According to AM05, VTaO4 (I-4m2) (remark: other calculations of this phase find no net moment) has a total spin moment of 1.92 μB per formula unit. At the revPBE+D3 level, inverse spinel MgFe2O4 (Imma) (remark: D3 may have made this false) shows a magnetic moment per formula unit of 0.03 μB. According to r²SCAN+U, InMoO4 (Cmmm) has a total spin moment of 1.00 μB per formula unit. According to r2SCAN, WCo2Rh (Cmcm) has a total magnetic moment of 0.00 μB/formula unit. According to r2SCAN, Y2Co5Sb2 (P4/mmm) (remark: another spin order may be lower) has a net magnetic moment per formula unit of 6.04 μB. At the r2SCAN level, Sm3Au3Bi4 (I-43d) (remark: 4f moments left out) shows a total spin moment per formula unit of 0.00 μB. According to r2SCAN, TeO3 (R-3m) has a total spin moment per formula unit of 0.00 μB. According to r2SCAN, CrN (P-62m) (remark: another spin order may be lower) has a net moment per formula unit of 1.25 μB. According to LDA, Ag2RhCu (P4mm) has a total spin moment of 0.00 μB/formula unit. According to r²SCAN+U, Pb2MnReO6 (I4mm) has a magnetic moment of 0.00 μB/formula unit. According to r2SCAN, K2UTcO6 (P4/mmm) has a total spin moment of 0.18 μB per formula unit. According to PBEsol, half-Heusler SmNiBi (remark: 4f moments left out) has a net magnetic moment per formula unit of 0.00 μB. At the r²SCAN+U level, Li5Fe2O8 (P2) shows a net moment per formula unit of 0.00 μB. At the r2SCAN level, Ni9Ge2Si (P-3m1) shows a total magnetic moment per formula unit of 0.00 μB. At the r2SCAN level, Cr3Mg4Al4 (Cm) (remark: another spin order may be lower) shows a magnetic moment of 11.33 μB per formula unit. According to MS2, Mg2NbN3 (C2/c) has a net magnetic moment of 0.00 μB/formula unit. According to PBE, Ca2LaIrO6 (R-3) (remark: another spin order may be lower) has a net moment of 2.0 μB per formula unit. At the r²SCAN+rVV10 level, Sr2PdGa (Amm2) shows a total spin moment of 0.00 μB/formula unit. According to PBEsol, MgCo4O5 (I-4m2) (remark: another spin order may be lower) has a magnetic moment per formula unit of 10.22 μB. At the r²SCAN+rVV10 level, Pb3GeTe4 (I-43m) shows a magnetic moment of 0.00 μB/formula unit. According to r²SCAN+rVV10, La3AsS3 (P2221) has a net magnetic moment of 0.00 μB per formula unit. At the r²SCAN+U level, AgNi2TeO6 (P1) shows a net magnetic moment of 1.0 μB per formula unit. According to r2SCAN, Er2PbC (P63/mmc) (remark: 4f moments left out) has a net moment of 0.00 μB per formula unit. At the r2SCAN level, CsOH (P3m1) shows a net magnetic moment of 0.00 μB per formula unit. At the HISS level, Fe3CoPt2 (P4/mmm) (remark: doubtful: it relaxed to a cell whose proportions differ from the given one's by over 8%) shows a magnetic moment of 13.00 μB/formula unit. According to rev-vdW-DF2, PbGeS2 (P21/m) has a magnetic moment of 0.00 μB per formula unit. At the PBE level, V2PAsS6 (Cm) (remark: another spin order may be lower) shows a net moment of 4.0 μB per formula unit. According to r2SCAN, Ca2Mg2In (I4/mmm) has a net moment of 0.00 μB per formula unit. According to r²SCAN+rVV10, Y6SiTe7 (P-1) has a net moment per formula unit of 0.00 μB. At the r2SCAN level, wurtzite AlN shows a total spin moment of 0.00 μB/formula unit. According to HSE06, TiAgCo2 (P4/mmm) (remark: doubtful; another spin order may be lower) has a total spin moment per formula unit of 1.76 μB. According to r2SCAN, LuPaO4 (R-3m) has a total spin moment of 0.00 μB per formula unit.